{"compound": "KNa2VSe4", "system": "(100) film, about 11 Å thick (on the ordered crystal's own axes), with S for the outermost Se", "method": "DFT-PBEsol", "ionisation energy [eV]": 5.54}
{"compound": "rhombohedral CoCdF6", "space_group": "R-3", "method": "r2SCAN+U", "hole effective mass in the ab plane [m_0]": 7.0}
{"compound": "tetragonal CSi4", "space_group": "I-4m2", "method": "TASK", "mean density of states in a window of roughly ±0.2 eV centred on EF [states/eV per atom]": 0.051}
{"compound": "bilayer of Ta4Co2PdSe12", "method": "r2SCAN+rVV10", "interfacial normal stiffness [GPa/nm]": 65.8, "shear stiffness [GPa/nm]": 16.9, "interlayer gap between outermost atomic planes [Å]": 1.274}
{"compound": "cubic ZnIn2MgF6", "space_group": "Fm-3m", "method": "DFT-r2SCAN", "volume per atom [Å³ per atom]": 13.7}
{"compound": "tetragonal TiO2", "space_group": "P42/mnm", "system": "migration of the helium interstitial, rutile, charge state 0", "method": "DFT-r2SCAN", "barrier to migration in the [0 0 1] direction [eV]": 0.09, "Em (3D, upper bound) [eV]": 1.19}
{"compound": "hexagonal Ni2AsSe2", "space_group": "P63/mmc", "method": "r2SCAN+rVV10", "N(EF) [per eV per atom]": 0.43}
{"compound": "orthorhombic TaLiRb2Te4", "space_group": "Fddd", "method": "r2SCAN+rVV10", "average Bader charge of Rb [e]": 0.82, "average Bader charge of Li [e]": 0.86, "average Bader charge of Ta [e]": 1.41, "average Bader charge of Te [e]": -0.98}
{"compound": "monoclinic CdN2H6Br2", "space_group": "C2/m", "method": "r2SCAN+rVV10", "splitting of the top two valence bands [eV]": 0.04}
{"compound": "RbTl2VSe4", "space_group": "I-42m", "method": "r2SCAN+rVV10 shifted to the HSE06 gap", "n(E ⊥ c) at 589 nm": 3.48, "nc(589 nm)": 2.77}
{"compound": "orthorhombic MgBe4Se4Te", "space_group": "Imm2", "method": "PET-OMat-S (machine-learned potential)", "remark": "without LO-TO splitting", "highest-frequency Γ mode without LO–TO splitting [cm^-1]": 557}
{"compound": "orthorhombic Al2Cu3Ba", "space_group": "Cmcm", "method": "DFT-r2SCAN", "imaginary part of the dielectric constant due to interband transitions at 3 eV": 12, "imaginary part of the dielectric constant due to interband transitions at 5 eV": 5.3}
{"compound": "rhombohedral SnCu4P10", "space_group": "R3m", "system": "C_P, site 3a at 0 0 0.87, in the growth that favours it most", "method": "r2SCAN with HSE06 band edges", "formation energy at the VBM for charge state +1 [eV]": 2.86, "formation energy at the VBM for charge state 0 [eV]": 2.47, "formation energy at the VBM for charge state -1 [eV]": 2.49}
{"compound": "trigonal ordered MoSe0.5S1.5", "space_group": "P3m1", "method": "r2SCAN+rVV10", "average linear coefficient of thermal expansion (CTE) at 100 K [ppm/K]": 4.4, "average linear coefficient of thermal expansion (CTE) at 200 K [ppm/K]": 6.7, "average linear coefficient of thermal expansion (CTE) at room temperature [ppm/K]": 7.5, "average linear coefficient of thermal expansion (CTE) at 400 K [ppm/K]": 7.9, "average linear coefficient of thermal expansion (CTE) at 500 K [ppm/K]": 8.0, "average linear coefficient of thermal expansion (CTE) at 700 K [ppm/K]": 8.2}
{"compound": "monoclinic Ge2S3", "space_group": "C2", "system": "temperature: 300", "method": "r2SCAN+D4", "maximum over directions of the lattice thermal conductivity (LTC) at room temperature using r²SCAN with a dispersion correction [W m⁻¹ K⁻¹]": 3.5, "isotopically pure average lattice thermal conductivity at room temperature (r2SCAN, BTE) [W m⁻¹ K⁻¹]": 2.60, "4ph scattering rate Γ_4ph normalised by the total rate for heat-carrying modes at room temperature (BTE with r2SCAN force constants) [%]": 20.0, "phonon MFP at 50% of cumulative κL at room temperature from the Boltzmann transport equation with r2SCAN [nm]": 48.0, "lattice contribution to the thermal conductivity along a at room temperature (Boltzmann transport, r2SCAN functional) [W m⁻¹ K⁻¹]": 3.13, "lattice contribution to the thermal conductivity along b at room temperature (Boltzmann transport, r2SCAN meta-GGA) [W m⁻¹ K⁻¹]": 3.49}
{"compound": "monoclinic YbRb2P2O7", "space_group": "C2/c", "method": "DFT-r2SCAN", "volume per atom [Å³ per atom]": 15.4}